First-principles data

* Heusler TiCo2Sn: r²SCAN total magnetic moment 2.0 μB per formula unit
* Na2PbNiO4 (P2/m): r²SCAN total magnetic moment 0.00 μB per formula unit
* PuBr3 (plutonium tribromide) (Cmcm): LDA+U (remark: another spin order may be lower) total magnetic moment 5.0 μB per formula unit
* Zr2Ta6C7 (Fm-3m): r²SCAN total magnetic moment 0.00 μB per formula unit
* Ir3CoSi2 (Pmc21): HSE (remark: other calculations of this phase find no net moment) total magnetic moment 1.00 μB per formula unit
* Sc2Mn4Si3C3 (C2/c): r²SCAN total magnetic moment 0.02 μB per formula unit
* Zr2Ge (I4/mcm): r²SCAN+rVV10 total magnetic moment 0.00 μB per formula unit
* SnGe2Sb (P-3m1): r²SCAN+rVV10 total magnetic moment 0.00 μB per formula unit
* Ti3Al7 (C2/m): GGA-PBEsol total magnetic moment 0.00 μB per formula unit
* Mg3Be13N11 (P63/mmc): GGA-PBEsol total magnetic moment 0.00 μB per formula unit
* Ni2Al3 (I4/mmm): r²SCAN total magnetic moment 0.00 μB per formula unit
* CrTaNbC3 (P3m1): MS2 (remark: another spin order may be lower) total magnetic moment 1.95 μB per formula unit
* Fe8Hg (I4/mmm): r²SCAN (remark: another spin order may be lower) total magnetic moment 21.91 μB per formula unit
* MgZrCo4 (F-43m): MS0 total magnetic moment 2.95 μB per formula unit
* Mg2PbMnO6 (R3): DD-RSH-CAM (remark: another spin order may be lower) total magnetic moment 3.0 μB per formula unit
* TiMn2Pt3Sn3 (Imm2): r²SCAN+rVV10 total magnetic moment 6.89 μB per formula unit
* Sb8Te3 (R-3m): GGA-PBE total magnetic moment 0.00 μB per formula unit
* Nb10S18F3 (P3m1): r²SCAN+rVV10 (remark: the magnetic order is undecided) total magnetic moment 0.97 μB per formula unit
* Sr2CoZnO2Se2 (P3m1): GGA-PBEsol (remark: other calculations of this phase find no net moment) total magnetic moment 2.94 μB per formula unit
* Sr2Sc2FeO6 (P1): r²SCAN total magnetic moment 0.00 μB per formula unit
* KLu(SO4)2 (C2): r²SCAN total magnetic moment 0.00 μB per formula unit
* ScBeCH (R-3m): rev-vdW-DF2 total magnetic moment 0.00 μB per formula unit
* CsGeBrCl2 (Cm): r²SCAN+rVV10 total magnetic moment 0.00 μB per formula unit
* Y2PdGe3 (P6/mmm): r²SCAN total magnetic moment 0.00 μB per formula unit
* K2Ni(CN)2 (I4/mmm): r²SCAN total magnetic moment 0.00 μB per formula unit
* TlCaP3O9 (P-6c2): r²SCAN total magnetic moment 0.00 μB per formula unit
* Be4EuZn4Al4 (C2/m): PBE+U total magnetic moment 0.00 μB per formula unit
* Rb2UWSb2O12 (C2/m): r²SCAN total magnetic moment 0.00 μB per formula unit
* LiCuTe (F-43m): r²SCAN total magnetic moment 0.00 μB per formula unit
* LiNiU2S5 (Cmc21): r²SCAN total magnetic moment 0.00 μB per formula unit
* Sr(OH)Br (strontium hydroxide bromide) (C2/m): r²SCAN total magnetic moment 0.00 μB per formula unit
* YZrCo7 (R-3m): r²SCAN total magnetic moment 10.05 μB per formula unit